1. Mn4Be (Pm-3m, #221): r²SCAN total magnetic moment per formula unit 5.34 μB
2. NaLiGa2Te4 (C2/c, #15): r2SCAN+rVV10 total magnetic moment per formula unit 0.00 μB
3. YCoNi2B2 (Cmmm): r²SCAN total magnetic moment per formula unit 0.00 μB
4. CoIr3 (I4/mmm, #139): GGA-PBEsol total magnetic moment per formula unit 1.24 μB
5. lithium hafnium chloride (Li2HfCl6) (R-3, #148): r2SCAN+D4 total magnetic moment per formula unit 0.00 μB
6. Ni2MnBr6 (P-31m, #162): r2SCAN+U (remark: the magnetic order is undecided) total magnetic moment per formula unit 0.00 μB
7. Sr2YCu3O7 (Pmmm, #47): r²SCAN total magnetic moment per formula unit 0.00 μB
8. InSiS3 (P1, #1): r2SCAN+rVV10 total magnetic moment per formula unit 0.00 μB
9. Tl2SrO2 (P-3m1, #164): r²SCAN total magnetic moment per formula unit 0.00 μB
10. LiHf3Re2 (Fd-3m, #227): r²SCAN total magnetic moment per formula unit 0.00 μB
11. AgTaCl7 (Imma): r2SCAN+rVV10 (remark: the magnetic order is undecided) total magnetic moment per formula unit 0.00 μB
12. CoPdTe4 (C2/m, #12): r2SCAN+rVV10 total magnetic moment per formula unit 0.00 μB
13. GdNiAs (P6_3/mmc, #194): HSE total magnetic moment per formula unit 7.08 μB
14. Co2Ir2NiCu3 (P1, #1): AM05 (remark: another spin order may be lower) total magnetic moment per formula unit 4.33 μB
15. VCu3 (Pm-3m): GGA-PBEsol (remark: another spin order may be lower) total magnetic moment per formula unit 2.98 μB
16. Sb4O5F2 (P21/c): r2SCAN+D4 total magnetic moment per formula unit 0.00 μB
17. AlTiNbO6 (P4_2nm, #102): r²SCAN total magnetic moment per formula unit 0.00 μB
18. Y4GaThS4 (I4/m, #87): GGA-PBEsol total magnetic moment per formula unit 0.00 μB
19. UCoAl4 (P-62m, #189): PBEsol+SOC (remark: doubtful; other calculations of this phase find no net moment) total magnetic moment per formula unit 1.12 μB
20. uranium(VI) oxide (UO3) (C2/c, #15): r²SCAN total magnetic moment per formula unit 0.00 μB
21. CoIr (P3m1, #156): optB88-vdW (remark: another spin order may be lower) total magnetic moment per formula unit 1.53 μB
22. Mn5Ta (P-62m): r²SCAN (remark: another spin order may be lower) total magnetic moment per formula unit 17.50 μB
23. Ge3WN4 (P-1): r²SCAN total magnetic moment per formula unit 0.00 μB
24. rocksalt chromium mononitride (Fm-3m, #225): PW91 (remark: not the ground state) total magnetic moment per formula unit 2.67 μB